Simulation summary

| Formula | Symmetry | Theory | ΔE_hull [meV per atom] | Cohesive energy per atom [eV atom⁻¹] | Density of states at the Fermi level [per eV per atom] | Unrenormalised electronic heat capacity coefficient [mJ/(mol K²)] | ρ_calc [g/cc] | Formation energy E_f calculated with spin–orbit coupling (SOC) [eV atom⁻¹] |
|---|---|---|---|---|---|---|---|---|
| RhPd6Au | P4/mmm | DFT-r2SCAN | 29 | 4.18 | 1.04 | 19.60 | 12.83 | -0.002 |